Simulation summary

Compound  Symmetry  Method  Result
KNa₂AcI₆  R3  r2SCAN+rVV10  cohesive energy (E_coh) 3.19 eV per atom; theoretical density 4.14 g/cm3; E_form (SOC) -1.597 eV per atom
Li2PuI6  P-31m  r2SCAN+rVV10  cohesive energy (E_coh) 2.98 eV per atom; theoretical density 5.27 g/cm3; E_form (SOC) -1.236 eV per atom
Ba₄Ga₄Al  P4₂/n  r²SCAN  cohesive energy (E_coh) 2.94 eV per atom; theoretical density 4.63 g/cm3
Sr₆AuZn  I4/mmm  r²SCAN  cohesive energy (E_coh) 2.19 eV per atom; theoretical density 3.99 g/cm3; E_form (SOC) -0.230 eV per atom
AgF₃  P6₁22  r²SCAN  cohesive energy (E_coh) 2.53 eV per atom; theoretical density 4.86 g/cm3
C₂H₇CeO₈S  P1̄  r2SCAN+rVV10  cohesive energy (E_coh) 4.71 eV per atom; theoretical density 3.03 g/cm3
K₂Li₂SSe  P4mm  AFQMC  cohesive energy (E_coh) 3.191 eV per atom